Y5Co2Au [I4/mcm] by r2SCAN -> sizes of spin moments (with spin-orbit coupling, Co) 1.21 μB
KNaPuBr6 [P-31c] by r²SCAN+U -> sizes of spin moments (with spin-orbit coupling, Pu) 3.83 μB, net spin moment (with spin-orbit coupling) 3.87 μB per formula unit
TlMoF4 [C2/c] by r²SCAN+U -> sizes of spin moments (with spin-orbit coupling, Mo) 1.71 μB
InCrTe2 [P-3m1] by r²SCAN+rVV10 -> sizes of spin moments (with spin-orbit coupling, Cr) 3.40 μB
V2PtN [R-3m] by r2SCAN -> sizes of spin moments (with spin-orbit coupling, V) 0.58 μB
Sr4AlIrO8 [P2_1/c] by r2SCAN -> sizes of spin moments (with spin-orbit coupling, Ir) 0.73 μB, net spin moment (with spin-orbit coupling) 1.80 μB per formula unit
TiFeRuSn [F-43m] by r2SCAN -> sizes of spin moments (with spin-orbit coupling, Fe) 1.05 μB
Sc8CoSn2 [Immm] by r2SCAN -> sizes of spin moments (with spin-orbit coupling, Co) 1.08 μB, net spin moment (with spin-orbit coupling) 3.60 μB per formula unit
K2TlCu2Cl6 [C2/m] by r²SCAN+U+rVV10 -> sizes of spin moments (with spin-orbit coupling, Cu) 0.29 μB, net spin moment (with spin-orbit coupling) 1.00 μB per formula unit
Rh3Pt4 [Immm] by r2SCAN -> sizes of spin moments (with spin-orbit coupling, Pt) 0.23 μB, net spin moment (with spin-orbit coupling) 2.24 μB per formula unit
La2MnSb4 [P-4m2] by r²SCAN+rVV10 -> sizes of spin moments (with spin-orbit coupling, Mn) 4.06 μB, net spin moment (with spin-orbit coupling) 4.51 μB per formula unit
GdAuAs2 [Pnma] by r2SCAN -> sizes of spin moments (with spin-orbit coupling, Gd) 7.01 μB
TaNbFe2 [Fm-3m] by r2SCAN -> sizes of spin moments (with spin-orbit coupling, Ta) 0.36 μB, sizes of spin moments (with spin-orbit coupling, Nb) 0.35 μB, sizes of spin moments (with spin-orbit coupling, Fe) 1.70 μB, net spin moment (with spin-orbit coupling) 2.08 μB per formula unit
RbPuVCl6 [P-31c] by r²SCAN+U -> sizes of spin moments (with spin-orbit coupling, Pu) 4.56 μB, sizes of spin moments (with spin-orbit coupling, V) 2.51 μB
CsCeZnTe3 [Cmcm] by r²SCAN+rVV10 -> sizes of spin moments (with spin-orbit coupling, Ce) 1.04 μB
CoPuO4(OH)2 [P-1] by r²SCAN+U -> sizes of spin moments (with spin-orbit coupling, Co) 2.95 μB, sizes of spin moments (with spin-orbit coupling, Pu) 1.10 μB, net spin moment (with spin-orbit coupling) 4.95 μB per formula unit
MnIrCl6 [C2] by r²SCAN+U+rVV10 -> sizes of spin moments (with spin-orbit coupling, Mn) 4.35 μB, net spin moment (with spin-orbit coupling) 4.16 μB per formula unit
FeTeSe [Pmn21] by r2SCAN -> sizes of spin moments (with spin-orbit coupling, Fe) 3.17 μB
Rb3PuO4 [P2/c] by r²SCAN+U -> sizes of spin moments (with spin-orbit coupling, Pu) 2.59 μB, net spin moment (with spin-orbit coupling) 2.84 μB per formula unit
NiPt [Pmma] by r2SCAN -> sizes of spin moments (with spin-orbit coupling, Ni) 0.96 μB, sizes of spin moments (with spin-orbit coupling, Pt) 0.41 μB, net spin moment (with spin-orbit coupling) 1.29 μB per formula unit
Rb2CuHgF6 [I4/mmm] by r²SCAN+U -> sizes of spin moments (with spin-orbit coupling, Cu) 0.78 μB
Mn2Pt5Ge [Pbam] by r2SCAN -> sizes of spin moments (with spin-orbit coupling, Mn) 4.13 μB
K2MnU3O12 [R-3m] by r²SCAN+U -> sizes of spin moments (with spin-orbit coupling, Mn) 2.59 μB
BiCrTiO6 [P4_2nm] by r²SCAN+U -> sizes of spin moments (with spin-orbit coupling, Cr) 2.38 μB
ScMgHfFe [P4mm] by r2SCAN -> sizes of spin moments (with spin-orbit coupling, Sc) 0.19 μB, sizes of spin moments (with spin-orbit coupling, Hf) 0.20 μB, sizes of spin moments (with spin-orbit coupling, Fe) 1.65 μB, net spin moment (with spin-orbit coupling) 0.95 μB per formula unit
Cs3W2OCl10 [I4/mmm] by r²SCAN+U+rVV10 -> sizes of spin moments (with spin-orbit coupling, W) 0.61 μB, sizes of spin moments (with spin-orbit coupling, O) 0.17 μB
CdPuO2(TeO3)2 [C2/m] by r²SCAN+rVV10 -> sizes of spin moments (with spin-orbit coupling, Pu) 1.53 μB, net spin moment (with spin-orbit coupling) 1.89 μB per formula unit
ScMnAu4 [P4/mmm] by r2SCAN -> sizes of spin moments (with spin-orbit coupling, Mn) 4.21 μB
Ba2InNpO6 [Fm-3m] by r2SCAN -> sizes of spin moments (with spin-orbit coupling, Np) 1.67 μB
Tl2Cu2TeO6 [C2/m] by r2SCAN -> sizes of spin moments (with spin-orbit coupling, Cu) 0.64 μB
URu2Zn [P4/mmm] by r2SCAN -> sizes of spin moments (with spin-orbit coupling, U) 0.00 μB, sizes of spin moments (with spin-orbit coupling, Ru) 0.00 μB, net spin moment (with spin-orbit coupling) 0.00 μB per formula unit
Mn2Au6Al [P4_2/mnm] by r2SCAN -> sizes of spin moments (with spin-orbit coupling, Mn) 4.19 μB